{"formula": "AuRbF6", "sg": "R-3", "case": "electrons as charge carriers", "xc": "HSE06 with spin–orbit coupling", "remark": "The electrons are so heavy that they may hop rather than move in bands, which the calculation assumes", "Seebeck coefficient α for a doping density of 1e+18/cm³ at 300 K [uV/K]": -838, "Seebeck coefficient α for a doping density of 1e+19/cm³ at 300 K [uV/K]": -639, "Seebeck coefficient α for a doping density of 1e+20/cm³ at 300 K [uV/K]": -441, "Seebeck coefficient α for a doping density of 1e+21/cm³ at 300 K [uV/K]": -243}